When Ba4 O12 Ti3 Zr1 (I4mm) is calculated with HSE06, the unit cell volume is 530.0 Å³ and the number of atoms in the cell is 40.

We ran LDA on Ag1 S1 Te1 Y1 (Pmm2) and found that its unit cell volume (4 atoms) is 95.12 Å³ and its volume per atom is 23.78 Å³.

When Ag2 Ba2 C1 Te1 (P-6m2) is calculated with PET-OMAD-S (machine-learned potential), the volume of the unit cell (Z = 1) is 159.0 Å³ and the volume per atom is 26.50 Å³.

We ran MACE-MPA-0 (machine-learned potential) on Hg1 Pt2 Ti1 (Fm-3m) and found that its unit cell volume (Z = 4) is 275.9 Å³.